DFT results

orthorhombic LiMnPO4 (Pnma, orthorhombic)
functional: DFT-PBE
volume of the conventional unit cell: 309.1 Å³
number of atoms in the cell: 28

ScInAlN3 (I4mm)
functional: SevenNet-0 (machine-learned potential)
volume of the conventional unit cell (Z = 2): 134.5 Å³
volume per atom: 11.21 Å³

rhombohedral Pb3Ge2Te5 (R-3m, rhombohedral)
functional: DFT-PBEsol
volume of the conventional unit cell (hexagonal axes, 30 atoms): 905.6 Å³

cubic Mg2Sc6BO (Fm-3m, cubic)
functional: hybrid DFT (HSE06)
volume of the conventional unit cell (Z = 4): 789.5 Å³